1. tetragonal Li8N2Se in I4_1md, no. 109, antisite Se on the N sublattice (Se_N): DD-RSH-CAM (1+/0) defect level above the top of the valence band 3.72 eV, (1+/0) defect level below the bottom of the conduction band 0.01 eV
2. monoclinic Ag6O20Te4W3 in C2/c, no. 15, Nb on the W site (Nb_W), Wyckoff position 8f (0.16, 0.31, 0.34): r2SCAN with HSE06 band edges (remark: further charges may be stable) (0/1-) defect level above the top of the valence band 1.02 eV, (0/1-) defect level below the bottom of the conduction band 2.87 eV
3. Y6SeO12 in R-3, C on O's site, site 18f at 0.03 0.23 0.4: HSE06 hybrid DFT (4+/2+) defect level above the top of the valence band 1.79 eV, (4+/2+) defect level below the bottom of the conduction band 2.13 eV, (2+/0) defect level above the top of the valence band 2.15 eV, (2+/0) defect level below the bottom of the conduction band 1.77 eV
4. Li4TaNb3O12 in R3, Ti on Nb's site, site 3a at 0 0 0.86: r2SCAN with HSE06 band edges (3+/2+) defect level above the top of the valence band 1.01 eV, (3+/2+) defect level below the bottom of the conduction band 4.03 eV
5. monoclinic Li2Se3Sn in Cc, no. 9, Sb on the Sn site (Sb_Sn): HSE06 hybrid DFT (1+/0) defect level above the top of the valence band 1.22 eV, (1+/0) defect level below the bottom of the conduction band 0.99 eV, (0/1-) defect level above the top of the valence band 1.64 eV, (0/1-) defect level below the bottom of the conduction band 0.57 eV
6. B3 AlAs, Se on the As site (Se_As): HSE06 hybrid DFT (remark: further charges may be stable) (1+/0) defect level above the top of the valence band 2.05 eV, (1+/0) defect level below the bottom of the conduction band 0.04 eV
7. BaZn(CO3)F2 in P63/m, Zn vacancy: DD-RSH-CAM (1-/2-) defect level above the top of the valence band 3.43 eV, (1-/2-) defect level below the bottom of the conduction band 6.45 eV
8. 1:2 ordered perovskite Ba3MgNb2O9, Co on the Mg site (Co_Mg): r2SCAN with HSE06 band edges (remark: further charges may be stable) (3+/2+) defect level above the top of the valence band 1.17 eV, (3+/2+) defect level below the bottom of the conduction band 3.10 eV, (2+/1+) defect level above the top of the valence band 1.30 eV, (2+/1+) defect level below the bottom of the conduction band 2.97 eV, (1+/0) defect level above the top of the valence band 2.02 eV, (1+/0) defect level below the bottom of the conduction band 2.25 eV
9. HgCd7Te8 in F-43m, interstitial Cd: HSE06 hybrid DFT (remark: further charges may be stable) (2+/1+) defect level above the top of the valence band 1.24 eV, (2+/1+) defect level below the bottom of the conduction band 0.04 eV, (1+/0) defect level above the top of the valence band 1.28 eV, (1+/0) defect level below the bottom of the conduction band 0.00 eV
10. rhombohedral CaF4Sr in R-3m, no. 166, Sr self-interstitial (Sr_i): DD-RSH-CAM (remark: further charges may be stable) (2+/1+) defect level above the top of the valence band 11.10 eV, (2+/1+) defect level below the bottom of the conduction band 1.87 eV, (1+/0) defect level above the top of the valence band 11.40 eV, (1+/0) defect level below the bottom of the conduction band 1.57 eV
11. beta-N4Si3 in P6_3/m, no. 176, Si vacancy paired with P on the Si site (V_Si–P_Si): r2SCAN meta-GGA (remark: the host may rearrange around P_Si–v_Si(0); the host may rearrange around P_Si–v_Si(-1); P_Si–v_Si can rearrange into a lower defect) (0/1-) defect level above the top of the valence band 0.70 eV
12. Hf33.33O66.67 glass (at.%), Cl on the O site (Cl_O), site-to-site average: r2SCAN meta-GGA (remark: the same calculation in HSE06 failed its lab check; a learned potential made the glass) (1+/0) defect level above the top of the valence band 3.93 eV, (0/1-) defect level above the top of the valence band 3.81 eV, (1+/1-) defect level above the top of the valence band 3.87 eV
13. orthorhombic F4Pd in Fdd2, no. 43, S on the F site (S_F), at (0.11, 0.09, 0.78) on the 16b Wyckoff position: r2SCAN with HSE06 band edges (remark: further charges may be stable) (1+/0) defect level above the top of the valence band 2.05 eV, (1+/0) defect level below the bottom of the conduction band 0.93 eV
14. tetragonal Bi2OS2 in P4/nmm, no. 129, S vacancy (V_S), 2c position, (x, y, z) = (0.25, 0.25, 0.81): DD-RSH-CAM (remark: further charges may be stable) (2+/1+) defect level above the top of the valence band 1.17 eV, (2+/1+) defect level below the bottom of the conduction band 0.00 eV, (1+/0) defect level above the top of the valence band 1.17 eV, (1+/0) defect level below the bottom of the conduction band 0.00 eV
15. LiNbO3-type MgO3Ti in R3c, no. 161, Ti vacancy (V_Ti): r2SCAN with HSE06 band edges (remark: further charges may be stable) (4+/3+) defect level above the top of the valence band 0.89 eV, (4+/3+) defect level below the bottom of the conduction band 4.22 eV, (3+/1+) defect level above the top of the valence band 1.07 eV, (3+/1+) defect level below the bottom of the conduction band 4.04 eV, (1+/0) defect level above the top of the valence band 1.87 eV, (1+/0) defect level below the bottom of the conduction band 3.24 eV
16. tetragonal AgCdCuSiTe4 in I-4, no. 82, antisite Ag on the Cd sublattice (Ag_Cd): HSE06 hybrid DFT (0/1-) defect level above the top of the valence band 0.04 eV, (0/1-) defect level below the bottom of the conduction band 1.13 eV
17. monoclinic B2O6TiZn in P2_1/c, no. 14, Li on the Zn site (Li_Zn): HSE06 hybrid DFT (remark: further charges may be stable) (0/1-) defect level above the top of the valence band 0.72 eV, (0/1-) defect level below the bottom of the conduction band 3.67 eV
18. inverse spinel Mg2O4Sn in Imma, no. 74, Li on the Mg site (Li_Mg), at (0, 0.25, 0.64) on a 4e lattice site: HSE06 hybrid DFT (remark: further charges may be stable) (0/1-) defect level above the top of the valence band 0.98 eV, (0/1-) defect level below the bottom of the conduction band 3.50 eV
19. monoclinic AgO5PSn in C2/c, no. 15, O vacancy (V_O), Wyckoff position 8f (0.18, 0.42, 0.9): DD-RSH-CAM (remark: further charges may be stable) (2+/0) defect level above the top of the valence band 3.58 eV, (2+/0) defect level below the bottom of the conduction band 1.52 eV, (0/2-) defect level above the top of the valence band 4.63 eV, (0/2-) defect level below the bottom of the conduction band 0.47 eV
20. K2NiF4-type Ca2GeO4 in I4/mmm, no. 139, Ni on the Ge site (Ni_Ge): HSE06 hybrid DFT (remark: further charges may be stable) (0/1-) defect level above the top of the valence band 1.36 eV, (0/1-) defect level below the bottom of the conduction band 3.72 eV, (1-/2-) defect level above the top of the valence band 2.17 eV, (1-/2-) defect level below the bottom of the conduction band 2.92 eV
21. α-CN2Sr, N vacancy (V_N), 4c position, (x, y, z) = (0.42, 0.25, 0.32): HSE06 hybrid DFT (1+/0) defect level above the top of the valence band 3.76 eV, (1+/0) defect level below the bottom of the conduction band 1.08 eV, (0/1-) defect level above the top of the valence band 4.62 eV, (0/1-) defect level below the bottom of the conduction band 0.22 eV
22. orthorhombic O3ScY in Ibca, no. 73, Mg on the Sc site (Mg_Sc), at (0.25, 0.25, 0.25) on the 8b Wyckoff position: HSE06 hybrid DFT (remark: further charges may be stable) (1+/1-) defect level above the top of the valence band 0.82 eV, (1+/1-) defect level below the bottom of the conduction band 4.82 eV
23. orthorhombic KNaTe in Pnma, no. 62, Na self-interstitial (Na_i): HSE06 hybrid DFT (1+/0) defect level above the top of the valence band 2.84 eV, (1+/0) defect level below the bottom of the conduction band 0.06 eV
24. rhombohedral AlBiO3, O vacancy (V_O): HSE06 hybrid DFT (remark: further charges may be stable) (2+/0) defect level above the top of the valence band 2.85 eV, (2+/0) defect level below the bottom of the conduction band 1.29 eV, (0/2-) defect level above the top of the valence band 3.78 eV, (0/2-) defect level below the bottom of the conduction band 0.36 eV